DFT results

According to r2SCAN meta-GGA, YSnP2 (R-3m) has a cell volume (hexagonal axes, Z = 3) of 270.5 Å³.
At the r2SCAN meta-GGA level, SrRh4Sb12 (Im-3) shows a cell volume (Z = 2) of 831.0 Å³.
At the PET-OMat-S+D3(BJ) (machine-learned potential) level, TiGeO4 (I41/a) shows a cell volume of 230.1 Å³ and a number of formula units Z of 4.
At the MACE-MPA-0+D3(BJ) (machine-learned potential) level, YSc2N3 (P-3m1) shows a cell volume (6 atoms) of 73.89 Å³ and a volume per atom of 12.31 Å³.
At the DFT-LDA level, NaScTe2 (P63/mmc) shows a cell volume of 219.9 Å³, a number of atoms in the cell of 8 and a volume per atom of 27.49 Å³.
According to r2SCAN0, CaB4O7 (P21/c) has a cell volume of 936.0 Å³ and a number of atoms in the cell of 96.
According to GGA-PBE, Pb2HfTiO6 (P4mm) has a cell volume of 138.2 Å³, a number of formula units Z of 1 and a volume per atom of 13.82 Å³.
According to EAM (force field), TaW2Mo8 (C2/m) has a cell volume of 349.6 Å³, a number of formula units Z of 2 and a volume per atom of 15.89 Å³.
At the r2SCAN meta-GGA level, Zr2Fe3Ir (R-3m) shows a cell volume (hexagonal axes) of 279.2 Å³ and a number of atoms in the cell of 18.
At the EAM (force field) level, Mo2Co (I4/mcm) shows a cell volume (Z = 4) of 171.8 Å³.
According to DFT-LDA, MgOBr (C2/m) has a cell volume (Z = 4) of 198.0 Å³ and a volume per atom of 16.50 Å³.
According to MACE-MPA-0 (machine-learned potential), Ca2MnN2 (C2/m) has a cell volume of 306.7 Å³ and a number of formula units Z of 4.
At the r2SCANh level, BaZn(CO3)2 (R-3) shows a cell volume (hexagonal axes) of 370.2 Å³ and a number of formula units Z of 3.
At the PET-MAD-S 1.6 (machine-learned potential) level, Ba3SrTa2O9 (P-3m1) shows a cell volume (Z = 1) of 232.6 Å³ and a volume per atom of 15.51 Å³.
According to r2SCAN+rVV10, Ca4GeSeS4 (P21/m) has a cell volume of 456.4 Å³ and a number of formula units Z of 2.
According to DFT-LDA, NbTiV2O8 (Imm2) has a cell volume of 242.1 Å³ and a number of formula units Z of 2.